Calculated properties

crystal  symmetry  case  method  remark  result
BiTeCl  No. 186  orbitals: Bi Cl Te  r2SCAN+D4  -  E_exf per unit area 13.7 meV Å⁻²; proportion of bismuth s states at the top of the valence band of a free-standing single layer 9 %; monolayer VBM Bi(p) fraction 16 %; proportion of chlorine s states at the top of the valence band of a free-standing single layer 1 %; monolayer VBM Cl(p) fraction 14 %; proportion of tellurium s states at the top of the valence band of a free-standing single layer 1 %
CoI2  -  sheet, two layers, turned 180°, I over a deeper I  rev-vdW-DF2  -  magnetic moment per atom 0.33 μB per atom
ThAuSn  No. 186  -  r2SCAN+rVV10  -  magnetic moment per atom 0.00 μB per atom
Ta₃W₂Si₃C  No. 193  -  DFT-PBE  -  calculated density 13.13 g/cc; cohesive energy (E_coh) 7.42 eV atom⁻¹; D(E_F) 0.53 per eV per atom
Sn(SCN)₂  No. 2  -  r2SCAN+rVV10  -  hole effective mass in the heaviest direction 4.71 mₑ; energy separation to the next band at the valence band maximum 0.27 eV; smallest vertical gap to the next band up among states near the conduction band edge 0.52 eV; minimum energy spacing between the highest and second-highest valence bands near the band edge 0.01 eV
ε-HfH₂  -  -  DFT-PBEsol  -  basal-plane ρλ 19.19 10⁻¹⁶ Ω m²; ρλ along the c-axis 17.68 10⁻¹⁶ Ω m²
LiZnPS₄  No. 82  -4.5% isotropic strain within the (001) plane  DFT-PBEsol  -  lowest zone-centre optic mode frequency (negative when imaginary) 83.38 cm^-1; relative permittivity ε_r (electronic contribution, averaged over directions) 5.191; n_∞ (orientational average) 2.278; birefringence (n_e − n_o) 0.068
K₂PdBr₄  No. 123  uniaxially strained by +2% along [001]  DFT (LDA)  doubtful  directionally averaged hole effective mass (harmonic mean) 2.669 mₑ
Cs₂K₂Au₂O  No. 139  -  DFT-r2SCAN  -  magnetic moment per atom 0.00 μB per atom
TlPaO₃  No. 221  -  DFT-r2SCAN  -  calculated density 9.57 g/cc; cohesive energy (E_coh) 6.34 eV atom⁻¹
(C₂H₆SBr)₂(TeBr₆)  No. 2  -  rev-vdW-DF2  -  calculated minimum direct band gap 1.72 eV
Zr₂Pt₂GeSi  No. 160  -  PET-OMat-S+D3(BJ) (machine-learned potential)  -  Voigt–Reuss–Hill shear modulus 63.07 GPa; isotropic Young's modulus in the Voigt–Reuss–Hill (VRH) scheme 167.4 GPa; elastic modulus C11 251.4 GPa; elastic modulus C12 120.9 GPa; elastic modulus C13 111.5 GPa; elastic modulus C33 259.1 GPa